DFT-r2SCAN gives Ni₅Ir₄Ga₄ (I4/m, no. 87) a conventional cell volume of 329.7 Å³ and a number of atoms in the cell of 26.
DFT-PBEsol gives rock-salt GeTe (Fm-3m) a unit-cell volume (8 atoms) of 209.5 Å³ and a volume per atom of 26.19 Å³.
r2SCAN+rVV10 gives LaBiO (P4/nmm) a volume of the conventional unit cell (Z = 2) of 146.4 Å³.
DFT-PBEsol gives Nb₂VGe₂ (P4/mbm, no. 127) a unit cell volume of 155.8 Å³, a number of atoms in the cell of 10 and a volume per atom of 15.58 Å³.
DFT-r2SCAN gives wolframite-type NiMoO₄ (P2/c, no. 13) (remark: not the ground state) a volume of the unit cell of 125.8 Å³, a number of formula units Z of 2 and a volume per atom of 10.49 Å³.
DFT-PBEsol gives TiGe₂O₆ (C222, no. 21) a conventional cell volume (Z = 2) of 318.5 Å³.
DFT-r2SCAN gives GdAuGe (P6₃mc, no. 186) a volume of the unit cell (6 atoms) of 128.4 Å³ and a volume per atom of 21.40 Å³.
DFT-PBE gives CuNbO₃ (R-3c, no. 167) a unit cell volume (hexagonal axes) of 342.5 Å³, a number of formula units Z of 6 and a volume per atom of 11.42 Å³.
r2SCAN+rVV10 predicts that HfSnS4 (P2/m) has a volume of the unit cell (Z = 1) of 137.5 Å³.
DFT (LDA) gives Hf3TiO8 (P-4m2) a cell volume V (12 atoms) of 123.9 Å³.
MACE-MPA-0 (machine-learned potential) gives InGaPAs (R3m, no. 160) a cell volume V (hexagonal axes) of 302.7 Å³ and a number of formula units Z of 3.
r2SCAN+rVV10 predicts that La₅Os₂Si₂Sb₂O₃Br (P4mm, no. 99) has a cell volume V of 654.6 Å³ and a number of atoms in the cell of 30.